Simulation summary

orthorhombic Pd<sub>2</sub>Ag<sub>3</sub>Au (Cmmm)
functional: DFT-r2SCAN
remark: metallic, and in good metals electrons carry most of the heat
K/G: 3.62
longitudinal speed of sound: 3.87 km s⁻¹
transverse speed of sound: 1.74 km s⁻¹
average elastic wave velocity v<sub>m</sub>: 1.96 km s⁻¹
θ<sub>D</sub>: 230 K
κ<sub>L</sub>,min: 0.63 W/m-K

monoclinic Ca<sub>2</sub>Pt<sub>6</sub>As (C2/m)
functional: DFT-r2SCAN
remark: metallic, and in good metals electrons carry most of the heat
K/G: 2.95
longitudinal speed of sound: 4.04 km s⁻¹
transverse speed of sound: 1.95 km s⁻¹
average elastic wave velocity v<sub>m</sub>: 2.19 km s⁻¹
θ<sub>D</sub>: 249 K
κ<sub>L</sub>,min: 0.64 W/m-K

tetragonal BaFe<sub>2</sub>C<sub>2</sub> (I4/mmm)
functional: DFT-r2SCAN
remark: metallic, and in good metals electrons carry most of the heat
K/G: 1.55
longitudinal speed of sound: 5.35 km s⁻¹
transverse speed of sound: 3.15 km s⁻¹
average elastic wave velocity v<sub>m</sub>: 3.49 km s⁻¹
θ<sub>D</sub>: 430 K
κ<sub>L</sub>,min: 1.1 W/m-K

orthorhombic VWO<sub>4</sub> (Cmmm)
functional: r2SCAN+U
K/G: 2.61
longitudinal speed of sound: 6.93 km s⁻¹
transverse speed of sound: 3.49 km s⁻¹
average elastic wave velocity v<sub>m</sub>: 3.91 km s⁻¹
θ<sub>D</sub>: 525 K
κ<sub>L</sub>,min: 1.6 W/m-K

monoclinic Ag<sub>2</sub>Ge<sub>3</sub>Te<sub>4</sub> (C2/m)
functional: r2SCAN+rVV10
K/G: 1.57
longitudinal speed of sound: 3.17 km s⁻¹
transverse speed of sound: 1.86 km s⁻¹
average elastic wave velocity v<sub>m</sub>: 2.06 km s⁻¹
θ<sub>D</sub>: 206 K
κ<sub>L</sub>,min: 0.43 W/m-K

YCo2GaC (Cmcm)
functional: DFT-r2SCAN
remark: metallic, and in good metals electrons carry most of the heat
K/G: 1.94
longitudinal speed of sound: 5.81 km s⁻¹
transverse speed of sound: 3.21 km s⁻¹
average elastic wave velocity v<sub>m</sub>: 3.57 km s⁻¹
θ<sub>D</sub>: 445 K
κ<sub>L</sub>,min: 1.2 W/m-K

ZrPd6Si4 (P-6m2)
functional: DFT-r2SCAN
remark: metallic, and in good metals electrons carry most of the heat
K/G: 2.98
longitudinal speed of sound: 5.61 km s⁻¹
transverse speed of sound: 2.70 km s⁻¹
average elastic wave velocity v<sub>m</sub>: 3.03 km s⁻¹
θ<sub>D</sub>: 367 K
κ<sub>L</sub>,min: 1.0 W/m-K

cubic AgMn<sub>2</sub>Se<sub>4</sub> (Fd-3m)
functional: DFT-r2SCAN
remark: metallic, and in good metals electrons carry most of the heat
K/G: 4.44
longitudinal speed of sound: 3.84 km s⁻¹
transverse speed of sound: 1.60 km s⁻¹
average elastic wave velocity v<sub>m</sub>: 1.81 km s⁻¹
θ<sub>D</sub>: 192 K
κ<sub>L</sub>,min: 0.50 W/m-K

monoclinic ZrSnSi<sub>2</sub>O<sub>7</sub> (C2)
functional: DFT-r2SCAN
K/G: 2.05
longitudinal speed of sound: 6.71 km s⁻¹
transverse speed of sound: 3.65 km s⁻¹
average elastic wave velocity v<sub>m</sub>: 4.07 km s⁻¹
θ<sub>D</sub>: 519 K
κ<sub>L</sub>,min: 1.4 W/m-K

orthorhombic ZrTi<sub>2</sub>Ru (Immm)
functional: DFT-r2SCAN
remark: metallic, and in good metals electrons carry most of the heat
K/G: 1.95
longitudinal speed of sound: 5.86 km s⁻¹
transverse speed of sound: 3.23 km s⁻¹
average elastic wave velocity v<sub>m</sub>: 3.60 km s⁻¹
θ<sub>D</sub>: 415 K
κ<sub>L</sub>,min: 1.0 W/m-K

tetragonal Ag<sub>4</sub>TeS<sub>5</sub> (I4/m)
functional: DFT-r2SCAN
remark: metallic, and in good metals electrons carry most of the heat
K/G: 3.14
longitudinal speed of sound: 4.10 km s⁻¹
transverse speed of sound: 1.94 km s⁻¹
average elastic wave velocity v<sub>m</sub>: 2.18 km s⁻¹
θ<sub>D</sub>: 242 K
κ<sub>L</sub>,min: 0.61 W/m-K

orthorhombic HfRhIrCu (Pmmm)
functional: DFT-r2SCAN
remark: metallic, and in good metals electrons carry most of the heat
K/G: 2.34
longitudinal speed of sound: 4.84 km s⁻¹
transverse speed of sound: 2.52 km s⁻¹
average elastic wave velocity v<sub>m</sub>: 2.82 km s⁻¹
θ<sub>D</sub>: 343 K
κ<sub>L</sub>,min: 0.92 W/m-K